Calculated properties

## Mg2MnI6 [P-31m]
SCAN+rVV10 results
volume of the unit cell: 306.8 Å³
number of atoms in the cell: 9